First-principles data

r2SCAN gives TiPdGe (space group P6₃mc, hexagonal) a unit cell volume (6 atoms) of 95.97 Å³ and a volume per atom of 15.99 Å³.

AM05 gives Mg3Au2Cu (space group Cmmm) a unit cell volume (12 atoms) of 199.4 Å³ and a volume per atom of 16.62 Å³.

MS2 predicts that TiWNbC₃ (space group P3m1, trigonal) has a unit cell volume (Z = 1) of 62.99 Å³.

HISS predicts that CsCl-type ZrRu has a unit cell volume of 34.24 Å³, a number of atoms in the cell of 2 and a volume per atom of 17.12 Å³.

PBEsol gives Mg₃RhPt₂ (space group P3̄m1, trigonal) a unit cell volume (Z = 2) of 179.7 Å³.

r2SCAN+U gives Fe₅O₈ (space group P1̄, triclinic) a unit cell volume (13 atoms) of 133.1 Å³.

PET-OMAD-S (machine-learned potential) predicts that Sc₄YN₅ (space group R3̄m, rhombohedral) has a unit cell volume (hexagonal axes) of 352.5 Å³ and a number of formula units Z of 3.

r2SCAN gives AlCr2VO6 (space group R3) a unit cell volume (hexagonal axes, 30 atoms) of 283.8 Å³ and a volume per atom of 9.460 Å³.

PBEsol gives Mg₂LaZnP₃ (space group P6₃/mmc, hexagonal) a unit cell volume of 311.2 Å³ and a number of atoms in the cell of 14.

rMS-RPBEl predicts that Fe₆ZnSi (space group P4/mmm, tetragonal) has a unit cell volume of 92.55 Å³ and a number of formula units Z of 1.

r2SCAN gives CuAu3InSb (space group R3m) a unit cell volume (hexagonal axes) of 347.4 Å³, a number of atoms in the cell of 18 and a volume per atom of 19.30 Å³.

r2SCAN gives LiMoOsIn (space group F4̄3m, cubic) a unit cell volume of 243.6 Å³, a number of atoms in the cell of 16 and a volume per atom of 15.23 Å³.

PBEsol gives Sc₂O₃ (space group R3̄, rhombohedral) a unit cell volume (hexagonal axes, Z = 6) of 364.0 Å³.

r2SCAN+rVV10 gives Sr(NH₃)₂Cl₂ (space group C2/m, monoclinic) a unit cell volume (22 atoms) of 335.5 Å³.

r2SCAN predicts that ScTiNi₄Al₂ (space group P6̄m2, hexagonal) has a unit cell volume of 109.8 Å³ and a number of atoms in the cell of 8.

PBEsol predicts that InGa3As3Sb (space group Pm) has a unit cell volume (8 atoms) of 204.2 Å³.

r2SCAN gives TaNbAsP (space group Pmm2, orthorhombic) a unit cell volume of 133.2 Å³ and a number of atoms in the cell of 8.

r2SCAN+rVV10 gives Si₉Sb (space group P2/m, monoclinic) a unit cell volume (20 atoms) of 425.6 Å³.

r2SCAN+D4 gives As₃PS₃ (space group Pnma, orthorhombic) a unit cell volume of 727.2 Å³ and a number of atoms in the cell of 28.

PBE gives MgO₂ (space group R3̄m, rhombohedral) a unit cell volume (hexagonal axes, 9 atoms) of 92.85 Å³.

PBE gives HgZn₂Te₃ (space group P6₃mc, hexagonal) a unit cell volume (Z = 2) of 386.5 Å³ and a volume per atom of 32.21 Å³.

PBEsol predicts that CdZn₆Te₇ (space group R3m, rhombohedral) has a unit cell volume (hexagonal axes) of 1208 Å³ and a number of atoms in the cell of 42.

PBEsol predicts that pyrite-type PtO₂ has a unit cell volume of 118.6 Å³ and a number of formula units Z of 4.

HSE06 predicts that Cu2HgSiTeS3 (space group Cm) has a unit cell volume (16 atoms) of 345.0 Å³ and a volume per atom of 21.56 Å³.